Calculated properties

trigonal InGeAsO6 [P-31c] / DFT (r2SCAN) / ion-clamped dielectric constant (r²SCAN) 3.91
LuYO2(O2) [Cm] / DFT (r2SCAN) / ion-clamped dielectric constant (r²SCAN) 3.92
K2NaInSb2 [Cmce] / DFT (r2SCAN) / ion-clamped dielectric constant (r²SCAN) 7.75
cubic actinium phosphide (AcP) [Fm-3m] / DFT (r2SCAN) / ion-clamped dielectric constant (r²SCAN) 13.57
orthorhombic LaYO3 [Pnma] / DFT (r2SCAN) / ion-clamped dielectric constant (r²SCAN) 4.25
monoclinic NaAgCl4 [P2_1/c] / DFT (r2SCAN) / ion-clamped dielectric constant (r²SCAN) 4.82
monoclinic Pb2Ti3O8 [C2/m] / DFT (r2SCAN) / ion-clamped dielectric constant (r²SCAN) 5.59
orthorhombic CdAlSbTe [Pmn2_1] / DFT (r2SCAN) / ion-clamped dielectric constant (r²SCAN) 8.89